formula	space group	theory	result
Au1 Cs1 S2	P4/mbm	r2SCAN+rVV10	volume of the unit cell 228.4 Å³; number of atoms in the cell 8; volume per atom 28.55 Å³
Bi2 S4 Sr1	Pnma	HSE06	volume of the unit cell (28 atoms) 702.5 Å³
S8 Sr1 Ti1 Tl5 V1	P21212	r2SCAN+rVV10	volume of the unit cell 843.2 Å³; number of formula units Z 2
TiNiSi	P-62m	r2SCAN	volume of the unit cell (Z = 3) 116.5 Å³; volume per atom 12.94 Å³
Hf1 S3 Sn1	Pnma	r2SCAN	volume of the unit cell 494.2 Å³; number of atoms in the cell 20; volume per atom 24.71 Å³
Ir1 La3 S2	Immm	r2SCAN+rVV10	volume of the unit cell 313.7 Å³; number of atoms in the cell 12; volume per atom 26.14 Å³
anti-NiAs-type niobium nitride	-	r2SCAN-L	volume of the unit cell (4 atoms) 42.90 Å³
Au2 S2 Se2 Si1 Zn1	C2	r2SCAN	volume of the unit cell 357.2 Å³; number of atoms in the cell 16
ZnCN2 (zinc cyanamide)	R-3m	PBEsol	volume of the unit cell (hexagonal axes) 126.1 Å³; number of formula units Z 3
Ge1 Li1 Rh1 Zr1	F-43m	PET-MAD-S 1.6 (machine-learned potential)	volume of the unit cell (16 atoms) 244.3 Å³
Ge5 Si10 Sn1	P1	PBEsol	volume of the unit cell 347.2 Å³; number of atoms in the cell 16
C1 N2 Zr3	P-3m1	MACE-MPA-0 (machine-learned potential)	volume of the unit cell (6 atoms) 74.91 Å³; volume per atom 12.49 Å³